ZnAg₃Y₄ (space group P4/mmm); r2SCAN; hull distance 0.0 meV atom⁻¹; atomization energy per atom 3.66 eV per atom; total DOS at the Fermi energy 0.59 per eV per atom; γ_band 11.20 mJ/(mol K²); ρ 6.57 g cm⁻³
Bi2ScInO6 (space group R3); r2SCAN; C_V at 50 K 45 J/(mol K); C_V at 100 K 99 J/(mol K); C_V at 200 K 172 J/(mol K); C_V at 298 K 206 J/(mol K); C_V at 600 K 237 J/(mol K); C_V at 1000 K 245 J/(mol K)
Al₁₂PdCa₂ (space group P4/nbm); r2SCAN; hull distance 39 meV atom⁻¹; atomization energy per atom 3.69 eV per atom; total DOS at the Fermi energy 0.30 per eV per atom; γ_band 10.5 mJ/(mol K²); ρ 2.88 g cm⁻³
Y₂CaSi₂S₈ (space group Cc); r2SCAN; C_V at 50 K 72 J/(mol K); C_V at 100 K 161 J/(mol K); C_V at 200 K 247 J/(mol K); C_V at 298 K 282 J/(mol K); C_V at 600 K 312 J/(mol K); C_V at 1000 K 320 J/(mol K)